DFT results

* Ba2NpF8 in C2/m: r2SCAN meta-GGA abs(m_spin) on Np (SOC) 2.46 Bohr magnetons, net spin magnetisation including spin-orbit coupling 2.88 μB per formula unit
* La5Ge2Sb in I4/mcm: r2SCAN meta-GGA abs(m_spin) on La (SOC) 0.27 Bohr magnetons, net spin magnetisation including spin-orbit coupling 3.66 μB per formula unit
* Pb2MnO4 in P-421c: r²SCAN+U abs(m_spin) on Mn (SOC) 2.61 Bohr magnetons
* FePd4Au5 in C2/m: r2SCAN meta-GGA abs(m_spin) on Fe (SOC) 3.51 Bohr magnetons, abs(m_spin) on Pd (SOC) 0.16 Bohr magnetons, net spin magnetisation including spin-orbit coupling 4.17 μB per formula unit
* MnIBr2 in Cm: r²SCAN+U+rVV10 abs(m_spin) on Mn (SOC) 4.21 Bohr magnetons, abs(m_spin) on I (SOC) 0.24 Bohr magnetons, net spin magnetisation including spin-orbit coupling 4.06 μB per formula unit
* Co4Ir in Imma: r2SCAN meta-GGA abs(m_spin) on Co (SOC) 2.03 Bohr magnetons, abs(m_spin) on Ir (SOC) 0.73 Bohr magnetons, net spin magnetisation including spin-orbit coupling 8.33 μB per formula unit
* PbCu2MnCl8 in P-1: r²SCAN+U+rVV10 abs(m_spin) on Cu (SOC) 0.44 Bohr magnetons, abs(m_spin) on Mn (SOC) 4.03 Bohr magnetons, net spin magnetisation including spin-orbit coupling 3.00 μB per formula unit
* ScTaSn in P4/nmm: r2SCAN meta-GGA abs(m_spin) on Sc (SOC) 0.19 Bohr magnetons, net spin magnetisation including spin-orbit coupling 0.43 μB per formula unit
* Li2SrNpCl8 in P2/m: r²SCAN+rVV10 abs(m_spin) on Np (SOC) 2.70 Bohr magnetons, net spin magnetisation including spin-orbit coupling 2.88 μB per formula unit
* V2CoPtH in P4/mmm: r2SCAN meta-GGA abs(m_spin) on V (SOC) 0.55 Bohr magnetons, abs(m_spin) on Co (SOC) 1.19 Bohr magnetons
* Fe2CoAuN in P4/mmm: r2SCAN meta-GGA abs(m_spin) on Fe (SOC) 2.65 Bohr magnetons, abs(m_spin) on Co (SOC) 1.58 Bohr magnetons, net spin magnetisation including spin-orbit coupling 7.21 μB per formula unit
* Rb4Ac3PuS8 in R-3m: r²SCAN+rVV10 abs(m_spin) on Pu (SOC) 4.61 Bohr magnetons, net spin magnetisation including spin-orbit coupling 4.85 μB per formula unit
* Ta6Fe5Ru in Cmmm: r2SCAN meta-GGA abs(m_spin) on Ta (SOC) 0.23 Bohr magnetons, abs(m_spin) on Fe (SOC) 1.72 Bohr magnetons, net spin magnetisation including spin-orbit coupling 5.90 μB per formula unit
* Rb2U2PuTe6 in C2/m: r²SCAN+rVV10 abs(m_spin) on U (SOC) 2.35 Bohr magnetons, abs(m_spin) on Pu (SOC) 4.80 Bohr magnetons
* Ra2CeNbO6 in C2/m: r²SCAN+U abs(m_spin) on Ce (SOC) 0.92 Bohr magnetons, net spin magnetisation including spin-orbit coupling 0.99 μB per formula unit
* Ba3MgPt2O9 in P-3m1: r2SCAN meta-GGA abs(m_spin) on Pt (SOC) 0.00 Bohr magnetons, net spin magnetisation including spin-orbit coupling 0.00 μB per formula unit
* Cs2Pa3IrO12 in C2/m: r2SCAN meta-GGA abs(m_spin) on Ir (SOC) 0.63 Bohr magnetons
* CeAcUS6 in P-31c: r²SCAN+rVV10 abs(m_spin) on U (SOC) 1.05 Bohr magnetons, net spin magnetisation including spin-orbit coupling 0.92 μB per formula unit
* TiTaMn2 in P4/mmm: r2SCAN meta-GGA abs(m_spin) on Ti (SOC) 0.38 Bohr magnetons, abs(m_spin) on Ta (SOC) 0.22 Bohr magnetons, abs(m_spin) on Mn (SOC) 0.75 Bohr magnetons, net spin magnetisation including spin-orbit coupling 0.62 μB per formula unit
* MnGa2I4Br4 in C2/m: r²SCAN+U+rVV10 abs(m_spin) on Mn (SOC) 4.55 Bohr magnetons
* Hf4CoPdP2 in Pm: r2SCAN meta-GGA abs(m_spin) on Co (SOC) 0.67 Bohr magnetons
* AgMnIrCl6 in P-31c: r²SCAN+U abs(m_spin) on Mn (SOC) 4.49 Bohr magnetons
* anti-Th3P4-type Y4Sb3: r²SCAN+rVV10 abs(m_spin) on Y (SOC) 0.29 Bohr magnetons, net spin magnetisation including spin-orbit coupling 2.52 μB per formula unit
* CsTl2MnBr8 in P2/m: r²SCAN+U+rVV10 abs(m_spin) on Mn (SOC) 3.73 Bohr magnetons, net spin magnetisation including spin-orbit coupling 3.22 μB per formula unit